DFT results

| crystal | space group | case | method | result |
|---|---|---|---|---|
| monoclinic InIrO4 | P21/c | T/K = 300 | DFT (r2SCAN) | frequency at 50% cumulative lattice thermal conductivity for 100 nm grains 107 cm^-1; frequency at 90% cumulative lattice thermal conductivity for 100 nm grains 236 cm^-1 |
| La2MgRuO6 | R-3 | - | r2SCAN and HSE06 | frequency of the highest polar LO mode 708 cm^-1 |
| cubic H6Li4Mn | Im-3m | - | DFT (r2SCAN) | formation energy relative to the convex hull 43 meV/atom; cohesive energy per atom 2.46 eV per atom; volumetric mass density 1.48 g/cc |
| monoclinic C9H5BrO2 | P21 | - | r2SCAN+rVV10 | elastic constant C11 17.5 GPa; elastic constant C12 10.8 GPa; elastic constant C13 5.2 GPa; elastic constant C22 22.8 GPa; elastic constant C23 8.2 GPa; elastic constant C33 47.0 GPa |